First-principles data

Q: What does r2SCAN give for InIrO4 (P21/c) (at 600 K)?
A: The frequency at 50% cumulative lattice thermal conductivity is 75 cm-1 and the frequency at 90% cumulative lattice thermal conductivity is 207 cm-1.

Task: estimate the r2SCAN result for sodium zinc orthosilicate (Pc) (temperature: 600 K).
Answer: frequency at 50% cumulative lattice thermal conductivity 54 cm-1 and frequency at 90% cumulative lattice thermal conductivity 137 cm-1

Task: estimate the r2SCAN result for yttrium copper hafnium sulfide (YCuHfS4) (Imma) (temperature: 300 K).
Answer: frequency at 50% cumulative lattice thermal conductivity 34 cm-1 and frequency at 90% cumulative lattice thermal conductivity 112 cm-1

Task: estimate the r2SCAN result for zinc scandium indium sulfide (ZnScInS4) (Imma) (temperature: 300 K).
Answer: frequency at 50% cumulative lattice thermal conductivity 37 cm-1 and frequency at 90% cumulative lattice thermal conductivity 113 cm-1

Task: estimate the r2SCAN result for strontium mercury oxide (SrHgO2) (R-3m) (temperature: 600 K).
Answer: frequency at 50% cumulative lattice thermal conductivity 38 cm-1 and frequency at 90% cumulative lattice thermal conductivity 121 cm-1

Q: What does r2SCAN+U give for barium iron oxide (Ba2FeO4) (P2_1/c) (temperature: 300 K)?
A: The frequency at 50% cumulative lattice thermal conductivity is 38 cm-1 and the frequency at 90% cumulative lattice thermal conductivity is 285 cm-1.

Task: estimate the r2SCAN result for zinc silicon arsenide (R3m) (temperature: 300 K).
Answer: frequency at 50% cumulative lattice thermal conductivity 51 cm-1 and frequency at 90% cumulative lattice thermal conductivity 127 cm-1

Task: estimate the r2SCAN+U result for TiVF6 (R-3) (at 600 K).
Answer: frequency at 50% cumulative lattice thermal conductivity 94 cm-1 and frequency at 90% cumulative lattice thermal conductivity 340 cm-1

Task: estimate the r2SCAN result for strontium platinum oxide (Sr3Pt2O6) (C2/c) (temperature: 600 K).
Answer: frequency at 50% cumulative lattice thermal conductivity 58 cm-1 and frequency at 90% cumulative lattice thermal conductivity 175 cm-1

Task: estimate the r2SCAN+U result for MgCrBO4 (Pnma) (at 300 K).
Answer: frequency at 50% cumulative lattice thermal conductivity 115 cm-1 and frequency at 90% cumulative lattice thermal conductivity 234 cm-1

Q: What does r2SCAN+U give for iron metagermanate clinopyroxene (temperature: 300 K)?
A: The frequency at 50% cumulative lattice thermal conductivity is 64 cm-1 and the frequency at 90% cumulative lattice thermal conductivity is 184 cm-1.

Task: estimate the r2SCAN+U result for scandium molybdenum oxide (Sc3MoO6) (R-3) (temperature: 300 K).
Answer: frequency at 50% cumulative lattice thermal conductivity 83 cm-1 and frequency at 90% cumulative lattice thermal conductivity 207 cm-1

Task: estimate the r2SCAN result for barium metasilicate (P2_12_12_1) (temperature: 300 K).
Answer: frequency at 90% cumulative lattice thermal conductivity 633 cm-1

Task: estimate the r2SCAN result for CrBON (Pmc2_1) (temperature: 600 K).
Answer: frequency at 50% cumulative lattice thermal conductivity 196 cm-1 and frequency at 90% cumulative lattice thermal conductivity 518 cm-1

Q: What does r2SCAN give for barium magnesium oxide (BaMgO2) (Cmcm) (temperature: 300 K)?
A: The frequency at 50% cumulative lattice thermal conductivity is 67 cm-1 and the frequency at 90% cumulative lattice thermal conductivity is 363 cm-1.

Q: What does r2SCAN+U+rVV10 give for nickel(II) hexafluoroantimonate (P-1) (temperature: 300 K)?
A: The frequency at 50% cumulative lattice thermal conductivity is 48 cm-1 and the frequency at 90% cumulative lattice thermal conductivity is 198 cm-1.

Task: estimate the r2SCAN+U result for MnP2O7 (P-1) (temperature: 300 K).
Answer: frequency at 50% cumulative lattice thermal conductivity 85 cm-1 and frequency at 90% cumulative lattice thermal conductivity 276 cm-1

Q: What does r2SCAN give for copper magnesium chromium selenide (CuMgCr4Se8) (F-43m) (temperature: 600 K)?
A: The frequency at 50% cumulative lattice thermal conductivity is 38 cm-1 and the frequency at 90% cumulative lattice thermal conductivity is 90 cm-1.

Task: estimate the r2SCAN+U result for Ca5FeO6 (C2/m) (at 300 K).
Answer: frequency at 50% cumulative lattice thermal conductivity 71 cm-1 and frequency at 90% cumulative lattice thermal conductivity 274 cm-1

Q: What does r2SCAN give for Ga5AgSe4S4 (P-42m) (temperature: 600 K)?
A: The frequency at 50% cumulative lattice thermal conductivity is 34 cm-1 and the frequency at 90% cumulative lattice thermal conductivity is 99 cm-1.

Task: estimate the r2SCAN+rVV10 result for BiCa2Ba2PO (I4mm) (temperature: 300 K).
Answer: frequency at 50% cumulative lattice thermal conductivity 37 cm-1 and frequency at 90% cumulative lattice thermal conductivity 180 cm-1

Task: estimate the r2SCAN+U result for V2Si2O7 (P-1) (temperature: 300 K).
Answer: frequency at 50% cumulative lattice thermal conductivity 86 cm-1 and frequency at 90% cumulative lattice thermal conductivity 315 cm-1

Task: estimate the r2SCAN result for intermetallic MgTiRhGa (F-43m) (temperature: 600 K).
Answer: frequency at 50% cumulative lattice thermal conductivity 88 cm-1 and frequency at 90% cumulative lattice thermal conductivity 152 cm-1

Task: estimate the r2SCAN result for hexagonal barium aluminate (P6_3) (temperature: 300 K).
Answer: frequency at 50% cumulative lattice thermal conductivity 237 cm-1 and frequency at 90% cumulative lattice thermal conductivity 546 cm-1